DFT results

Mg3Sc3Rh2 [P-62m, #189]
functional: DFT-HSE06
density of states within about 0.4 eV of the Fermi energy: 0.524 states/eV per atom

LaYIn2 [Pmmm, #47]
functional: DFT-r2SCAN
average La Bader charge: 1.12 e
average Y Bader charge: 1.43 e
average In Bader charge: -1.27 e

DyPaO4 [Fd-3m, #227]
functional: DFT-r2SCAN
compression modulus: 207 GPa

CoFeF6 [P-1, #2]
functional: r2SCAN+U
Pugh ratio (K/G): 0.96
longitudinal speed of sound: 4.18 km s⁻¹
transverse sound velocity: 2.76 km s⁻¹
average sound velocity: 3.02 km s⁻¹
Debye temperature TD: 389 K
κ_min: 1.0 W m-1 K-1

KLa2CuSe4 [Cmcm, #63]
functional: r2SCAN+rVV10
ΔEf: -1.8 eV per atom

GaCrTe3 [Pnma]
functional: r2SCAN+rVV10
mean Cr spin moment together with the spin it induces in its surroundings: 3 μ_B

delafossite copper scandium oxide [R-3m, #166]
functional: DFT-r2SCAN
mean linear thermal expansion coefficient at 300 K within the full quasi-harmonic approximation (r2SCAN): 3.7 ×10⁻⁶ K⁻¹
percentage of the positive CTE contribution offset by negative-Grüneisen modes at 300 K (r2SCAN): 37 %
r2SCAN lattice thermal conductivity to linear CTE ratio κL/α at 300 K: 6.26 MW/m

Zr3IrGa3 [Cmcm]
functional: DFT-r2SCAN
Drude plasma energy ħΩ_p: 3.40 eV
square root of the mean-square Fermi velocity: 3.84 ×10⁵ m/s
ρ0λ product: 18.3 ×10⁻¹⁶ Ω m²
lowest Drude plasma frequency: 2.73 eV
max. plasma freq.: 4.19 eV
product of resistivity and electron mean free path along the most favourable axis: 12.5 ×10⁻¹⁶ Ω m²

BiTiS2 [P2/c, #13]
functional: DFT-r2SCAN
ΔEf: -1.1 eV per atom

La2AuGa3 [Pmm2, #25]
functional: DFT-r2SCAN
La 5d PDOS at EF (states/eV/La atom): 0.97
La 4f PDOS at EF (states/eV/La atom): 0.085
Au 5d PDOS at EF (states/eV/Au atom): 0.11
Ga 4s PDOS at EF (states/eV/Ga atom): 0.016
Ga 4p PDOS at EF (states/eV/Ga atom): 0.47

La6MgGe2S14 [P3, #143]
functional: DFT-r2SCAN
C15: 1.5 GPa

PdTeO4 [C2/c, #15]
functional: DFT-r2SCAN
E above hull: 165 meV/atom
cohesion energy: 3.61 eV per atom
density: 5.04 g/cm³
formation energy with SOC: -0.641 eV per atom

K4P4O8N4H4·4H2O [P2_1/c, #14]
functional: r2SCAN shifted to the HSE06 gap
long-wavelength index of refraction: 1.54
clamped-ion dielectric permittivity ε(∞): 2.36
index of refraction n for 589 nm light: 1.55
birefringence in the long-wavelength limit: 0.018
Δn(589 nm): 0.018
νd: 73

manganese tetrafluoride [P2_1/c, #14], T/K = 300
functional: r2SCAN+U+rVV10
Λ_median of heat-carrying phonons: 12 nm
median group velocity vg of the heat carriers: 2.1 km s⁻¹
κ-weighted median phonon relaxation time: 5.7 ps

YZn2Ga2 (1 0 0) surface [I4/mmm, #139], 8.1 Å thin film
functional: DFT-r2SCAN
E_vac − EF: 4.2 eV

CuAu-ordered Ga0.5Al0.5N, N vacancy (V_N)
functional: DD-RSH-CAM
(2+/3+) defect level above the top of the valence band: 0.93 eV
(2+/3+) defect level below the bottom of the conduction band: 3.87 eV
(+/2+) defect level above the top of the valence band: 1.10 eV
(+/2+) defect level below the bottom of the conduction band: 3.69 eV
(0/+) defect level above the top of the valence band: 4.11 eV
(0/+) defect level below the bottom of the conduction band: 0.69 eV

Be2GeSiN4 [I-4]
functional: DFT-r2SCAN
ordinary refractive index: 2.138
index of refraction for c-polarized light: 2.155

Mg4P6N12S [I-43m], interstitial Mg, in the growth that favours it most
functional: r2SCAN with HSE06 band edges
remark: further charges may be stable
E_f(q = +2, EF = E_VBM): -3.36 eV
E_f(q = +1, EF = E_VBM): 1.24 eV
E_f(q = 0, EF = E_VBM): 6.30 eV

wurtzite ZnO [P63mc], Ga on Zn's site next to Sn on Zn's site
functional: DFT-r2SCAN
lowest obtained energy ΔE_min at 4.56 Å defect spacing and charge +3, measured from the closest-pair configuration: -0.20 eV

RbKNaCl3 [P21/m]
functional: DFT-HSE06
theoretical bandgap: 6.0 eV

Mg6Pd [Cmcm, #63]
functional: DFT-r2SCAN
Pd 4d PDOS at EF (states/eV/Pd atom): 0.085

V6CS2 [C2/m, #12]
functional: DFT-r2SCAN
C11: 287 GPa
C12: 153 GPa
C13: 141 GPa
C22: 363 GPa
C23: 128 GPa
C33: 441 GPa

tetraarsenic tetrasulfide [C2/c, #15]
functional: r2SCAN+rVV10
electron effective mass: 1.20 m_0

FeInCr2O8 [C2/m, #12]
functional: r2SCAN+U
electric field gradient Vzz at Cr: 6.20 ×10²¹ V/m²
electric field gradient asymmetry η at the chromium nucleus: 0.98
magnitude of the Cr quadrupole coupling constant: 22.5 MHz
highest ν_NQR(Cr): 12.9 MHz